DFT results

Calculations on C20H24F6N6O2Si [P-1] with r2SCAN+rVV10 yield a shear modulus μ of 6.5 GPa, a Young's modulus of 17.3 GPa, a ν of 0.34, a density ρ of 1.69 g cm⁻³, a K of 17.8 GPa and a universal anisotropy factor AU of 3.4. With r²SCAN, we obtain for W2N [P63/mmc] a shear modulus μ of 141 GPa, a Young's modulus of 376 GPa, a ν of 0.33, a density ρ of 17.4 g cm⁻³, a K of 374 GPa and a universal anisotropy factor AU of 0.50. As measured, W2N (Fm-3m) has a density of 17.893 g/cm³ (X-ray density). As measured, W2N (fcc, Fm-3m) has a Young's modulus of 295 GPa (film, 298 K, nanoindentation).